DFT results

Task: estimate the DFT (r2SCAN) result for TaFeN₄ [P2₁2₁2, no. 18].
Answer: cell volume V 107.4 Å³ and number of formula units Z 2

Task: estimate the DFT (r2SCAN) result for rock-salt HfN.
Answer: cell volume V (Z = 4) 92.68 Å³

Task: estimate the MACE-MPA-0 (machine-learned potential) result for Sc₆GaN₇ [Immm, no. 71].
Answer: cell volume V (Z = 2) 315.1 Å³

Task: estimate the HISS result for CuHg2InTe4 [Cm].
Answer: cell volume V (16 atoms) 517.5 Å³

Q: What does r2SCAN+rVV10 give for InSiSe₃ [P3̄1m, no. 162]?
A: The cell volume V is 250.2 Å³, the number of formula units Z is 2 and the volume per atom is 25.02 Å³.

Task: estimate the DFT (r2SCAN) result for Ir₂Si₃ [R3̄c, no. 167].
Answer: cell volume V (hexagonal axes) 496.8 Å³ and number of atoms in the cell 30

Task: estimate the PET-OMat-S+D3(BJ) (machine-learned potential) result for SnMo₃S₇Te [P3m1, no. 156].
Answer: cell volume V (Z = 1) 230.7 Å³ and volume per atom 19.23 Å³

Q: What does PET-OMAD-S (machine-learned potential) give for HfGeTe₄ [Cmc2₁, no. 36]?
A: The cell volume V (24 atoms) is 680.0 Å³ and the volume per atom is 28.33 Å³.

Q: What does DFT (r2SCAN) give for Er₃Fe₂Ge₃ [Cmcm, no. 63]?
A: The cell volume V is 610.6 Å³, the number of atoms in the cell is 32 and the volume per atom is 19.08 Å³.

Q: What does SevenNet-l3i5 (machine-learned potential) give for Rb₂CaI₃Cl [Immm, no. 71]?
A: The cell volume V (14 atoms) is 629.2 Å³ and the volume per atom is 44.94 Å³.

Task: estimate the DFT (r2SCAN) result for NbRuCoAl [F4̄3m, no. 216].
Answer: cell volume V (16 atoms) 223.6 Å³

Task: estimate the DFT (PBEsol) result for Co₃RhAs₄ [Pm, no. 6].
Answer: cell volume V (8 atoms) 108.0 Å³